First-principles data

We ran r²SCAN on Cd2ZnBeS4 in Pc, no. 7 and found that its volume of the conventional unit cell (16 atoms) is 330.2 Å³.

We ran LDA on ordered CdS0.5Se0.5 in P4/mmm, no. 123 and found that its unit-cell volume (4 atoms) is 82.87 Å³.

We ran r2SCAN+rVV10 on Pt3Pb2Se2 in Cmcm, no. 63 and found that its unit-cell volume is 630.6 Å³ and its number of atoms in the cell is 28.

We ran LDA on Ca2MgS3 in P-3m1 and found that its conventional cell volume (6 atoms) is 119.9 Å³ and its volume per atom is 19.99 Å³.

We ran SevenNet-0 (machine-learned potential) on ordered Cd0.75Zn0.25S in P-43m, no. 215 and found that its unit cell volume (8 atoms) is 197.2 Å³.

We ran r2SCAN+D3(BJ) on ScSbSe2Te in Cm and found that its conventional cell volume (Z = 6) is 823.8 Å³.

We ran r²SCAN on CaNiZn2 in Cmcm, no. 63 and found that its volume of the unit cell (Z = 4) is 287.2 Å³ and its volume per atom is 17.95 Å³.

We ran LDA on In2Bi2SSeTe4 in Cm, no. 8 and found that its volume of the unit cell is 577.2 Å³ and its number of atoms in the cell is 20.

We ran PBEsol on InGaAl2SbAs3 in Pm, no. 6 and found that its unit cell volume is 205.2 Å³ and its number of atoms in the cell is 8.

When RbNbF6 (rubidium hexafluoroniobate) in R-3, no. 148 is calculated with r²SCAN, the unit cell volume (hexagonal axes, 24 atoms) is 388.3 Å³.

When TiIrZnCu in F-43m is calculated with r²SCAN, the unit-cell volume (Z = 4) is 222.0 Å³ and the volume per atom is 13.88 Å³.

We ran PET-OMat-S (machine-learned potential) on SrInSn in P63mc, no. 186 and found that its cell volume V is 185.8 Å³ and its number of atoms in the cell is 6.